r2SCAN+U+rVV10 run on MnMoTeBr3 [Cmc21] finished: maximum local magnetic moment = 4.42 μB, magnetization = 0.00 T, E(lowest non-FM order) − E(FM) = -67.7 meV per magnetic atom
r2SCAN+U run on Ba2CrOsO6 [P-3m1] finished: maximum local magnetic moment = 2.30 μB, magnetization = 0.00 T, E(lowest non-FM order) − E(FM) = -246 meV per magnetic atom
r²SCAN run on Y4RhSi3 [C2/m] finished: maximum local magnetic moment = 0.19 μB, magnetization = 0.05 T, abs((N_↑ − N_↓)/(N_↑ + N_↓)) at E_F = 22 %, E(lowest non-FM order) − E(FM) = 7 meV per magnetic atom
r2SCAN+rVV10 run on TiAuAl [P63/mmc] finished: maximum local magnetic moment = 0.79 μB, magnetization = 0.00 T, abs((N_↑ − N_↓)/(N_↑ + N_↓)) at E_F = 0.0 %, E(lowest non-FM order) − E(FM) = -12 meV per magnetic atom
r²SCAN run on YTiGe [P4/nmm] finished: maximum local magnetic moment = 0.75 μB, magnetization = 0.09 T, abs((N_↑ − N_↓)/(N_↑ + N_↓)) at E_F = 35 %, E(lowest non-FM order) − E(FM) = 34 meV per magnetic atom
r²SCAN run on ThPaPt2 [P21/m] (remark: the magnetic order is undecided) finished: maximum local magnetic moment = 0.40 μB, magnetization = 0.00 T, abs((N_↑ − N_↓)/(N_↑ + N_↓)) at E_F = 0.0 %, E(lowest non-FM order) − E(FM) = -1.8 meV per magnetic atom
r²SCAN run on Cu3Fe3O8 [R-3m] finished: maximum local magnetic moment = 3.79 μB, magnetization = 0.08 T, abs((N_↑ − N_↓)/(N_↑ + N_↓)) at E_F = 100 %, E(lowest non-FM order) − E(FM) = -124 meV per magnetic atom
r2SCAN+U run on Ba3Fe2O6 [I4/mmm] finished: maximum local magnetic moment = 3.72 μB, magnetization = 0.00 T, E(lowest non-FM order) − E(FM) = -168 meV per magnetic atom
r²SCAN run on YOsH6 [I-4m2] (remark: the magnetic order is undecided) finished: maximum local magnetic moment = 0.36 μB, magnetization = 0.14 T, abs((N_↑ − N_↓)/(N_↑ + N_↓)) at E_F = 100 %, E(lowest non-FM order) − E(FM) = 2 meV per magnetic atom
r2SCAN+rVV10 run on NaCo3O6 [Cm] finished: maximum local magnetic moment = 0.78 μB, magnetization = 0.00 T, E(lowest non-FM order) − E(FM) = -13 meV per magnetic atom
r2SCAN+U run on Cu2CrVO4 [P2/m] (remark: the magnetic order is undecided) finished: maximum local magnetic moment = 2.43 μB, magnetization = 0.00 T, E(lowest non-FM order) − E(FM) = -10.2 meV per magnetic atom
GGA-PBE run on Cs3Mn4Te6 [F222] finished: maximum local magnetic moment = 4.00 μB, magnetization = 0.22 T, abs((N_↑ − N_↓)/(N_↑ + N_↓)) at E_F = 100 %, E(lowest non-FM order) − E(FM) = -200 meV per magnetic atom
r²SCAN run on LaNiAm2O6 [P2/m] finished: maximum local magnetic moment = 5.07 μB, magnetization = 0.95 T, abs((N_↑ − N_↓)/(N_↑ + N_↓)) at E_F = 100 %, E(lowest non-FM order) − E(FM) = 25 meV per magnetic atom
r²SCAN run on Co8Al [R-3] finished: maximum local magnetic moment = 1.98 μB, magnetization = 1.70 T, abs((N_↑ − N_↓)/(N_↑ + N_↓)) at E_F = 69 %, E(lowest non-FM order) − E(FM) = 210 meV per magnetic atom
r²SCAN run on Gd2HgO4 [C2/m] finished: maximum local magnetic moment = 6.85 μB, magnetization = 0.00 T, E(lowest non-FM order) − E(FM) = -3 meV per magnetic atom
r2SCAN+U run on Mn2OF3 [Cmcm] finished: maximum local magnetic moment = 4.05 μB, magnetization = 1.46 T, E(lowest non-FM order) − E(FM) = 10 meV per magnetic atom